Computed values

## Hf2TiNbO8 in I-4m2, #119
MACE-MPA-0 (machine-learned potential) results
volume of the unit cell: 252.3 Å³
number of atoms in the cell: 24

## IrSn4 in Ccce
DFT-PBEsol results
volume of the unit cell: 455.1 Å³
number of atoms in the cell: 20

## Y5Ir4Si10 in P4/mbm
DFT-r2SCAN results
volume of the unit cell (38 atoms): 677.9 Å³

## AgNbS3 in Cmcm, #63
PET-OMAD-S (machine-learned potential) results
volume of the unit cell: 357.3 Å³
number of atoms in the cell: 20
volume per atom: 17.86 Å³

## antiperovskite Ce3AlN
DFT-r2SCAN results
volume of the unit cell (5 atoms): 119.9 Å³

## AuCu3-type ThSn3
r²SCAN+SOC results
volume of the unit cell (4 atoms): 106.8 Å³
volume per atom: 26.71 Å³

## Li2CdFeO3 in P4_2/mnm, #136
PBE+U results
volume of the unit cell: 350.0 Å³
number of formula units Z: 4

## Ag2Cu3O6 in P-1, #2
DFT-r2SCAN results
volume of the unit cell: 134.9 Å³
number of formula units Z: 1

## TaAlAg4 in F-43m
DFT-HSE06 results
volume of the unit cell: 430.1 Å³
number of atoms in the cell: 24
volume per atom: 17.92 Å³

## IrAsTe in Pmn2_1, #31
SCAN0 results
volume of the unit cell (Z = 2): 118.4 Å³
volume per atom: 19.74 Å³

## LaCoO3 in P4/mbm, #127
DFT-r2SCAN results
volume of the unit cell (Z = 2): 110.1 Å³

## FePd5Ga2 in Pbam, #55
DFT-r2SCAN results
volume of the unit cell: 230.7 Å³
number of atoms in the cell: 16